Calculated properties

r2SCAN run on orthorhombic La2SbS5 (Pbam) finished: unscreened Drude ħω_p = 1.88 eV, smallest eigenvalue of the unscreened plasma frequency tensor = 1.21 eV, lowest plasmon energy = 16.63 eV, threshold photon energy ħω_ib for interband absorption = 0.67 eV, solar energy absorption of an opaque layer = 70 %, daylight transmittance of a 10 nm film = 51 %
r2SCAN run on monoclinic TiPN3 (C2/c) finished: principal component of the electric field gradient at the phosphorus site = -2.57 ×10²¹ V/m², η_Q(P) = 0.24
r2SCAN run on tetragonal MoMnAl2 (P4mm) finished: volume = 14 Å³ per atom
r2SCAN run on rhombohedral ordered Mg0.5Zn0.5HfRh2 (R-3m), (0001) facet, terminated by Mg over Rh and, on the other side, terminated by Rh over Hf finished: surface energy averaged over both terminations = 2.24 J m⁻², mean direction-averaged surface stress (tensile positive) = 1.9 N/m
HSE06 run on hexagonal BN, N-on-B antisite (N(B)) finished: spin magnetic moment in the +1 charge state = 1 μB, spin magnetic moment in the 0 charge state = 0 μB
r2SCAN+D3(BJ) run on W2MoS4Te2 (Cm) finished: min. Te–1NN distance = 2.700 Å, maximum first-shell Te–neighbour separation r_max = 2.716 Å
r2SCAN run on tetragonal MgPt7Ge2 (I4/mmm) finished: elastic constant C11 = 269 GPa, elastic constant C12 = 177 GPa, elastic constant C13 = 170 GPa, elastic constant C33 = 242 GPa, elastic constant C44 = 62.1 GPa, elastic constant C66 = 101 GPa
LDA run on Ga3AlAs2Bi2 (P3m1), on the lattice of Ga3AlAs2Sb2 finished: D(E) averaged from about 0.2 eV below to about 0.2 eV above E_F = 0.124 states/eV per atom